Formula & Theory & Electron self-trapping energy [eV] & Depth of the self-trapped electron's level [eV] \\
\hline
titania-II & DFT (r2SCAN) & 0.24 & 0.79 \\